Formula; Symmetry; Case; Functional; Intragranular κ_lat along the a axis (grain size 100 nm) [W m⁻¹ K⁻¹]; Intragrain lattice thermal conductivity along b for a grain size of 100 nm [W m⁻¹ K⁻¹]; Intragrain lattice thermal conductivity along c for a grain size of 100 nm [W m⁻¹ K⁻¹]
Ba3TeO6; R-3; at 600 K; r2SCAN; 1.4; 1.4; 1.2
VOBr (vanadium(III) oxybromide); Pmmn, #59; 300 K; r2SCAN+U+rVV10; 10; 10; 0.59
La3BeCrS7; P6_3, #173; 600 K; r2SCAN; 0.85; 0.85; 1.5
olivine-type NaEuGeO4; -; 300 K; r2SCAN; 2.1; 3.0; 2.5
BaCr(AsO4)2; C2/m; at 300 K; r2SCAN+U; 1.9; 3.3; 1.4
Ba2ZnP2; Ibam, #72; 600 K; r2SCAN+rVV10; 0.89; 0.68; 1.1
BaY2PdO5; P4/mbm, #127; 300 K; r2SCAN; 2.5; 2.5; 3.2
La2FeSbO7; Imma, #74; 300 K; r2SCAN+U; 2.1; 2.4; 2.1
Sr2CrPaS6; P21/c; at 600 K; r2SCAN; 0.91; 0.99; 1.0
ZnSiN2; I-42d; at 300 K; r2SCAN; 12; 12; 13
KPrO2; R-3m; at 600 K; r2SCAN; 2.9; 2.9; 1.1
Cu2MnGeS4; I-42m, #121; 300 K; r2SCAN; 3.3; 3.3; 2.8
PtGeSeS2; C2/m, #12; 300 K; r2SCAN+rVV10; 1.1; 24; 0.91
ZnBeTe2; Pmn2_1, #31; 300 K; r2SCAN+rVV10; 8.2; 6.0; 5.9
SnO (stannous oxide); Pmn2_1, #31; 300 K; r2SCAN+rVV10; 14; 1.7; 3.4
Na2PdCl4; P4/ncc; at 300 K; r2SCAN; 0.92; 0.92; 0.65